DFT results

Gd8C8Br3 (Pmm2) by r²SCAN (remark: the magnetic order is undecided) => net magnetic moment 0.00 μB per formula unit
magnesium vanadium nitride (Mg2VN3) (Cmc21) by r²SCAN => net magnetic moment 0.00 μB per formula unit
indium niobium sulfide (InNbS2) (R3m) by r²SCAN => net magnetic moment 0.00 μB per formula unit
intermetallic Ru2Ni3Cu2 (R-3m) by r2SCAN+rVV10 (remark: another spin order may be lower) => net magnetic moment 2.09 μB per formula unit
intermetallic NaAg5In (I-4m2) by r²SCAN => net magnetic moment 0.00 μB per formula unit
iron nitride (FeN) (P63/mmc) by r²SCAN => net magnetic moment 0.00 μB per formula unit
NiAs-type CoSe by r²SCAN => net magnetic moment 1.4 μB per formula unit
VWS3Se (P3m1) by optB88-vdW (remark: another spin order may be lower) => net magnetic moment 0.66 μB per formula unit
intermetallic Ho4PtAl (F-43m) by r²SCAN (remark: 4f moments left out) => net magnetic moment 0.00 μB per formula unit
lutetium cobalt beryllium boride (Lu2CoBe2B6) (Cmmm) by r²SCAN (remark: the magnetic order is undecided) => net magnetic moment 0.54 μB per formula unit
vanadium chromium sulfide (VCr3S6) (R-3) by HISS (remark: not the ground state) => net magnetic moment 11.0 μB per formula unit
cesium lithium hafnium sulfide (CsLiHfS3) (Cmcm) by r²SCAN => net magnetic moment 0.00 μB per formula unit